Calculated properties

At the r2SCAN+rVV10 level, an isolated W solute atom in sulphotsumoite (Bi3Te2S) (remark: it replaces Bi) shows a ΔH_soln (at solute saturation) of 2.90 eV, a ΔV on adding the solute of -11.5 Å³ per solute atom and a solute magnetic moment of 1.2 μ_B.
According to r2SCAN+rVV10, an isolated Al solute atom in Td-tungsten(IV) telluride (remark: it replaces W) has a ΔH_soln (at solute saturation) of 1.73 eV and a ΔV on adding the solute of 8.9 Å³ per solute atom.
At the r2SCAN+rVV10 level, a dilute Mn solute in Hf3Te2 (I4/mmm) (remark: it replaces Hf) shows a ΔH_soln (at solute saturation) of 0.96 eV, a ΔV on adding the solute of -0.5 Å³ per solute atom and a solute magnetic moment of 4.0 μ_B.
According to r2SCAN, an isolated Al solute atom in Y4C5 (Pbam) (remark: it replaces C) has a ΔH_soln (at solute saturation) of 2.61 eV and a ΔV on adding the solute of 13.9 Å³ per solute atom.
At the r2SCAN level, the dilute point defect O_{N} in ScZrN2 (P4/mmm) shows a ΔH_soln (at solute saturation) of 0.24 eV and a ΔV on adding the solute of -0.1 Å³ per solute atom.
At the r2SCAN+rVV10 level, an isolated Ti solute atom in delta-Sb2Te (remark: it replaces Sb) shows a ΔH_soln (at solute saturation) of 0.61 eV, a ΔV on adding the solute of -9.5 Å³ per solute atom and a solute magnetic moment of 1.0 μ_B.
According to r2SCAN, an isolated Rh solute atom in SrNiSn3 (I4mm) (remark: it replaces Ni) has a ΔH_soln (at solute saturation) of -0.05 eV and a ΔV on adding the solute of 5.4 Å³ per solute atom.
At the r2SCAN level, an isolated Te solute atom in titanium aluminium carbide 312 MAX phase (remark: it replaces Al) shows a ΔH_soln (at solute saturation) of -0.24 eV and a ΔV on adding the solute of 2.0 Å³ per solute atom.